{"formula": "Bi2 S6 Sr3", "sg": "#166", "xc": "MACE-MPA-0+D3(BJ) (machine-learned potential)", "shear modulus (VRH average) [GPa]": 23.50, "polycrystalline Young's modulus (Hill) [GPa]": 58.28, "elastic stiffness constant C11 [GPa]": 89.96, "elastic stiffness constant C12 [GPa]": 25.70, "elastic stiffness constant C13 [GPa]": 23.73, "elastic stiffness constant C33 [GPa]": 38.87}